Calculated properties

MgAgAs-type ScAuSn was studied in r²SCAN+rVV10, where its cell volume V equals 267.0 Å³ and its number of formula units Z equals 4.

Within r²SCAN+rVV10, TlNdBr4 (C2/c) is found to have a cell volume V (Z = 4) of 927.8 Å³.

Within PBE, Ti2Nb2MoC5 (R-3m) is found to have a cell volume V (hexagonal axes, Z = 3) of 320.1 Å³ and a volume per atom of 10.67 Å³.

Within r²SCAN, B12 Ta1 (Fm$\bar{3}$m) is found to have a cell volume V (Z = 4) of 392.6 Å³.

Within r²SCAN, Al1 Co2 Si2 (P$\bar{3}$m1) is found to have a cell volume V (Z = 2) of 120.8 Å³.

As1 Ga3 In1 Sb3 (R3m) was studied in r²SCAN, where its cell volume V (hexagonal axes) equals 692.9 Å³ and its number of formula units Z equals 3.

Within rSCAN, pyrite-type CdS$_2$ is found to have a cell volume V (12 atoms) of 255.5 Å³.

Within HSE06, Cd4 Se1 Te5 Zn2 (P3m1) is found to have a cell volume V of 385.1 Å³ and a number of formula units Z of 1.

Within r²SCAN, Co6 Pd1 Pt1 Zr8 (P2/m) is found to have a cell volume V (16 atoms) of 274.5 Å³.

Cu3 Ni1 O4 (P$\bar{1}$) was studied in r²SCAN+U, where its cell volume V (Z = 9) equals 725.8 Å³ and its volume per atom equals 10.08 Å³.

Within LDA, Sn3O4 (P21/c) is found to have a cell volume V of 222.6 Å³, a number of formula units Z of 2 and a volume per atom of 15.90 Å³.

Within PBEsol, CuRu3 (Pm-3m) is found to have a cell volume V (Z = 1) of 52.04 Å³ and a volume per atom of 13.01 Å³.

Within r²SCAN, Co4 Rh1 Ta3 (Cmmm) is found to have a cell volume V of 213.4 Å³, a number of formula units Z of 2 and a volume per atom of 13.34 Å³.

Fe7GaAl4 (Cm) was studied in r²SCAN, where its cell volume V equals 303.8 Å³ and its number of formula units Z equals 2.

La4 O9 Sc2 (P$\bar{3}$m1) was studied in r²SCAN, where its cell volume V equals 220.0 Å³ and its number of formula units Z equals 1.

Within GFN1-xTB (tight binding), zinc blende aluminium arsenide (F$\bar{4}$3m) is found to have a cell volume V of 173.7 Å³ and a number of atoms in the cell of 8.

Within rev-vdW-DF2, Cl3 Pb2 Pr4 (P$\bar{3}$m1) is found to have a cell volume V (Z = 1) of 275.0 Å³.

Within r²SCAN, Be4 Ge2 Sc3 (P$\bar{3}$m1) is found to have a cell volume V of 133.4 Å³ and a number of atoms in the cell of 9.

S1 Se4 Zn5 (R3m) was studied in PBEsol, where its cell volume V (hexagonal axes) equals 651.1 Å³ and its number of atoms in the cell equals 30.

Within LDA, Mg2TiMnO6 (P4/mmm) (remark: not the ground state) is found to have a cell volume V (Z = 1) of 101.6 Å³ and a volume per atom of 10.16 Å³.

Within r²SCAN, Al1 As3 Ga4 Sb2 (R3m) is found to have a cell volume V (hexagonal axes, 30 atoms) of 755.1 Å³.

Within PBEsol, rhombohedral BiAlO$_3$ is found to have a cell volume V (hexagonal axes, 30 atoms) of 332.6 Å³ and a volume per atom of 11.09 Å³.

α-molybdic anhydride (Pnma) was studied in r²SCAN+rVV10, where its cell volume V equals 196.9 Å³, its number of atoms in the cell equals 16 and its volume per atom equals 12.30 Å³.

Within r²SCAN, Ge1 Mg2 Pt1 (P2$_1$/m) is found to have a cell volume V (8 atoms) of 143.3 Å³.